Calculated properties

Within r2SCAN+rVV10, Sr6PdBi2 in P-62m is found to have an E_above_hull of 78 meV per atom, a cohesive energy (E_coh) of 3.08 eV atom⁻¹, a density of states at the Fermi level of 0.40 per eV per atom, an unrenormalized Sommerfeld coefficient γ0 of 8.55 mJ/(mol K²), a mass per unit volume of 5.29 g cm⁻³ and a formation energy E_f calculated with spin–orbit coupling (SOC) of -0.707 eV atom⁻¹.
Within r²SCAN, YMn4Fe8 in I4/mmm is found to have an E_above_hull of 182 meV per atom, a cohesive energy (E_coh) of 4.04 eV atom⁻¹, a density of states at the Fermi level of 0.76 per eV per atom, an unrenormalized Sommerfeld coefficient γ0 of 23.1 mJ/(mol K²) and a mass per unit volume of 7.12 g cm⁻³.
Ca3Pd5Zn2 in P4/mbm was studied in r²SCAN, where its E_above_hull equals 81 meV per atom, its cohesive energy (E_coh) equals 3.61 eV atom⁻¹, its density of states at the Fermi level equals 0.40 per eV per atom, its unrenormalized Sommerfeld coefficient γ0 equals 9.4 mJ/(mol K²) and its mass per unit volume equals 6.87 g cm⁻³.
Within r²SCAN, Ba3SrPt8 in R3m is found to have an E_above_hull of 6 meV per atom, a cohesive energy (E_coh) of 5.32 eV atom⁻¹, a density of states at the Fermi level of 0.53 per eV per atom, an unrenormalized Sommerfeld coefficient γ0 of 15.1 mJ/(mol K²), a mass per unit volume of 13.63 g cm⁻³ and a formation energy E_f calculated with spin–orbit coupling (SOC) of -0.832 eV atom⁻¹.